Calculated properties

fergusonite GdTaO<sub>4</sub> (#15) by r2SCAN meta-GGA → unsigned quadrupole coupling constant (QCC) of Ta 1978 MHz, highest nuclear quadrupole resonance frequency of tantalum 423 MHz
trigonal ordered Cs<sub>1.5</sub>Rb<sub>0.5</sub>ZnCl<sub>4</sub> (#164) by r2SCAN+rVV10 → unsigned quadrupole coupling constant (QCC) of Zn 10.5 MHz, highest nuclear quadrupole resonance frequency of zinc 3.15 MHz
orthorhombic K<sub>2</sub>MnSe<sub>2</sub> (#72) by r2SCAN+rVV10 → unsigned quadrupole coupling constant (QCC) of Mn 10.8 MHz, highest nuclear quadrupole resonance frequency of manganese 3.22 MHz, EFG tensor eigenvalue V<sub>zz</sub> for Se -6.46 ×10²¹ V/m², electric field gradient asymmetry η at the selenium nucleus 0.41
MgNiAl3 (Pnma) by r2SCAN meta-GGA → unsigned quadrupole coupling constant (QCC) of Ni 5.64 MHz, highest nuclear quadrupole resonance frequency of nickel 2.84 MHz
tetragonal MoPt<sub>6</sub>Zn (#123) by r2SCAN meta-GGA → unsigned quadrupole coupling constant (QCC) of Zn 0.370 MHz, highest nuclear quadrupole resonance frequency of zinc 0.111 MHz
tetragonal CaZrPd<sub>2</sub> (#123) by r2SCAN meta-GGA → unsigned quadrupole coupling constant (QCC) of Zr 18.6 MHz, highest nuclear quadrupole resonance frequency of zirconium 5.57 MHz, EFG tensor eigenvalue V<sub>zz</sub> for Pd -5.20 ×10²¹ V/m², electric field gradient asymmetry η at the palladium nucleus 0.00, unsigned quadrupole coupling constant (QCC) of Pd 83.0 MHz, highest nuclear quadrupole resonance frequency of palladium 24.9 MHz
MgZr2Nb (P4/mmm) by r2SCAN meta-GGA → unsigned quadrupole coupling constant (QCC) of Zr 17.7 MHz, highest nuclear quadrupole resonance frequency of zirconium 5.30 MHz, EFG tensor eigenvalue V<sub>zz</sub> for Nb 7.18 ×10²¹ V/m², electric field gradient asymmetry η at the niobium nucleus 0.00, unsigned quadrupole coupling constant (QCC) of Nb 55.5 MHz, highest nuclear quadrupole resonance frequency of niobium 9.25 MHz
CaRu2GeAs (I4mm) by r2SCAN meta-GGA → unsigned quadrupole coupling constant (QCC) of Ru 41.4 MHz, highest nuclear quadrupole resonance frequency of ruthenium 12.3 MHz, EFG tensor eigenvalue V<sub>zz</sub> for Ge 10.2 ×10²¹ V/m², electric field gradient asymmetry η at the germanium nucleus 0.00, unsigned quadrupole coupling constant (QCC) of Ge 48.4 MHz, highest nuclear quadrupole resonance frequency of germanium 8.06 MHz